Calculated properties

| Formula | Symmetry | Method | Result |
|---|---|---|---|
| V2MgO2F8 | C2/m | MACE-MPA-0+D3(BJ) (machine-learned potential) | conventional cell volume (Z = 2) 404.3 Å³ |
| Sn7Mn2Cd7Ag16Te24S6I2 | Cm | r²SCAN+rVV10 | conventional cell volume 4006 Å³; number of formula units Z 2 |
| NaCl-type terbium(III) nitride | - | r²SCANh | conventional cell volume 119.2 Å³; number of atoms in the cell 8; volume per atom 14.90 Å³ |
| CsCa(OH)3 | P63/m | r²SCAN | conventional cell volume (16 atoms) 218.9 Å³ |
| barium triselenide | P-42_1m | r²SCAN+rVV10 | conventional cell volume (Z = 2) 225.4 Å³ |
| AgYAs | P-6m2 | DFT-LDA | conventional cell volume 60.62 Å³; number of formula units Z 1 |
| Co2Ti13 | P-1 | r²SCAN | conventional cell volume 243.5 Å³; number of formula units Z 1 |
| potassium iododichloride | R-3m | r²SCAN | conventional cell volume (hexagonal axes) 390.8 Å³; number of atoms in the cell 12 |